First-principles data

Compound & Space group & Theory & Result \\
\hline
Y4Ni3MnO12 & P-1 & r2SCAN+U & cell volume V 214.6 Å³; number of formula units Z 1 \\
Si$_{3}$NbO$_{8}$ & Cmmm, #65 & MACE-MPA-0 (machine-learned potential) & cell volume V (24 atoms) 220.5 Å³; volume per atom 9.188 Å³ \\
LaP & Pm-3m & MACE-MPA-0 (machine-learned potential) & cell volume V (Z = 1) 48.54 Å³; volume per atom 24.27 Å³ \\
BaRuRhGe$_{2}$ & I$\bar{4}$m2, #119 & r²SCAN & cell volume V 211.5 Å³; number of atoms in the cell 10; volume per atom 21.15 Å³ \\